- K4La3YS8 in R-3m: r²SCAN+rVV10 ab-plane hole mass 1.0 m₀, c-axis hole effective mass 3.7 m₀
- V<sub>6</sub>O<sub>7</sub>F<sub>5</sub> in P1: r²SCAN+U hole effective mass along a direction 4° from [1−10] 1.7 m₀, hole effective mass along a direction 13° from [110] 6.9 m₀, hole effective mass at 3° from the normal to the ab plane 21 m₀
- K<sub>3</sub>Cd<sub>2</sub>Cl<sub>7</sub> in I4/mmm: r²SCAN+rVV10 ab-plane hole mass 1.4 m₀, c-axis hole effective mass 21 m₀
- RbZn<sub>2</sub>(BO<sub>3</sub>)Br<sub>2</sub> in R32: DFT-r2SCAN ab-plane hole mass 1.7 m₀
- Li<sub>2</sub>S<sub>5</sub>O<sub>16</sub> in C2/c: DFT-r2SCAN c-axis hole effective mass 36 m₀
- LiRhF<sub>6</sub> in R-3: DFT-r2SCAN ab-plane hole mass 33 m₀, c-axis hole effective mass 26 m₀
- Cs<sub>5</sub>As<sub>2</sub>Br<sub>2</sub> in Cmce: r²SCAN+rVV10 c-axis hole effective mass 35 m₀, hole eff. mass (b direction) 36 m₀
- Li4CeO4 in Cmcm: DFT-r2SCAN c-axis hole effective mass 1.0 m₀, effective hole mass parallel to a 2.0 m₀, hole eff. mass (b direction) 7.4 m₀
- CoIn<sub>2</sub>GeO<sub>6</sub> in R3: r²SCAN+U ab-plane hole mass 3.3 m₀, c-axis hole effective mass 5.9 m₀
- FeF6 in C2/c: r²SCAN+U+rVV10 hole eff. mass (b direction) 25 m₀, c-axis hole effective mass 39 m₀
- Rb8Fe2O7 in P21/c: r²SCAN+U effective hole mass parallel to a 39 m₀
- AcCrO<sub>4</sub> in I4<sub>1</sub>/amd: r²SCAN+U ab-plane hole mass 5.0 m₀, c-axis hole effective mass 5.5 m₀
- AgGaCl<sub>4</sub> in P-42c: r²SCAN+rVV10 ab-plane hole mass 6.0 m₀, c-axis hole effective mass 14 m₀
- TlIr(PO<sub>4</sub>)<sub>2</sub> in C2/m: DFT-r2SCAN hole eff. mass (b direction) 2.4 m₀, out-of-plane hole effective mass (⊥ ab) 2.9 m₀, effective hole mass parallel to a 6.8 m₀
- BaMoN3 in C2/m: DFT-r2SCAN hole effective mass along a direction 13° from [10−1] 1.6 m₀, hole eff. mass (b direction) 2.0 m₀, hole effective mass along a direction 27° from [101] 3.0 m₀
- Ra<sub>5</sub>SrO<sub>6</sub> in C2/m: DFT-r2SCAN m<sub>h</sub>* along [10−1] 0.40 m₀, m<sub>h</sub>* along [101] 4.3 m₀, hole eff. mass (b direction) 6.0 m₀